Computed values

PBEsol+DMFT gives an In8CuAgNi2(1 1 0) slab (P422, no. 89) (4.6 Å film) an electronic heat capacity coefficient γ of 17.78 mJ/(mol K²).

PBEsol+DMFT predicts that ZrNi2SiGe (I4mm) (1 + 1 superlattice) has an electronic heat capacity coefficient γ of 6.600 mJ/(mol K²).